We ran DFT-r2SCAN on La5B4N9 (space group Pbcm) and found that its unit cell volume is 954.0 Å³ and its number of formula units Z is 4.

We ran DFT-HSE06 on ZnBe2N2 (space group P-3m1, trigonal) and found that its conventional cell volume is 38.15 Å³ and its number of formula units Z is 1.